{"compound": "Cs2HfMo3O12", "space_group": "R32, no. 155", "method": "r2SCAN+U", "net moment [μB per formula unit]": 0.00}
{"compound": "MnCuHg2", "space_group": "P4/mmm, no. 123", "method": "DFT (LDA)", "remark": "another spin order may be lower", "net magnetic moment [μB/formula unit]": 3.39}